Calculated properties

lanthanum rhodium selenide (LaRh4Se8) [R-3m]
functional: r2SCAN
EFG tensor eigenvalue V_zz for La: 0.35 ×10²¹ V/m²
asymmetry parameter of the electric field gradient at La: 0.00
magnitude of e²qQ/h at the La site: 1.73 MHz
maximum lanthanum nuclear quadrupole resonance (NQR) frequency: 0.371 MHz

lithium yttrium indium sulfide (Li2YInS4) [P2/m]
functional: r2SCAN shifted to the HSE06 gap
calculated E_onset − E_g: 0.38 eV
threshold energy for direct absorption of 10 per micrometer: 3.56 eV
α_direct at λ = 589 nm: 0.00 per μm
maximum theoretical PV efficiency for a 0.5-micrometer-thick absorber (direct absorption only): 7.9 %

rubidium lithium rhodium bromide (Rb2LiRhBr6) [P-3m1]
functional: r2SCAN+rVV10
centroid of the Rb-projected phonon DOS: 57 cm^-1
centroid of the Li-projected phonon DOS: 254 cm^-1
centroid of the Rh-projected phonon DOS: 192 cm^-1
centroid of the Br-projected phonon DOS: 108 cm^-1

TmScRh2Te2 [I-42d]
functional: r2SCAN+rVV10
cell volume per atom: 21 Å³/atom